Computed values

* CaLa2InS (P4/mmm): r²SCAN+D3(BJ)-ATM cell volume 160.2 Å³, number of atoms in the cell 5
* rhombohedral Ga2Al3P3N2 (No. 160): HSE cell volume (hexagonal axes, 30 atoms) 490.5 Å³
* tetragonal V5W2 (No. 139): r²SCAN cell volume (14 atoms) 197.3 Å³
* hexagonal Ru2B (No. 194): r²SCAN cell volume 67.68 Å³, number of formula units Z 2
* monoclinic K3CoGe2O7 (No. 15): PBE+U cell volume 920.4 Å³, number of atoms in the cell 52
* orthorhombic La4NiPdN4 (No. 65): r²SCAN cell volume 349.5 Å³, number of atoms in the cell 20, volume per atom 17.47 Å³
* triclinic CdGe2O5 (No. 2): r²SCAN cell volume 179.8 Å³, number of atoms in the cell 16, volume per atom 11.24 Å³
* NaYbO2 (R-3m): PET-OMat-S (machine-learned potential) cell volume (hexagonal axes, 12 atoms) 161.6 Å³
* hexagonal NbAl (No. 187): r²SCAN cell volume 34.35 Å³, number of formula units Z 1
* orthorhombic KAgSe (No. 63): OFR2 cell volume (Z = 4) 337.9 Å³
* trigonal InGa3TeSe3 (No. 156): r²SCAN+D4 cell volume 218.7 Å³, number of formula units Z 1
* scheelite-type barium tungstate (No. 88): GGA-PBEsol cell volume 394.7 Å³, number of formula units Z 4